DFT results

Zn$_2$HgSe$_3$ (space group Imm2, #44), temperature: 600, bands: hse06, carriers: electrons, doping: 19 / phonons at Γ and the response to a field (r2SCAN+rVV10) / total (electronic + ionic) dielectric constant passed to AMSET 13.1 / effective polar phonon frequency in energy units 18 meV
tetradymite-type Bi$_2$Te$_2$Se, temperature: 600, bands: hse06, carriers: electrons, doping: 19 / phonons at Γ and the response to a field (r2SCAN+rVV10) / total (electronic + ionic) dielectric constant passed to AMSET 60.2 / effective polar phonon frequency in energy units 18 meV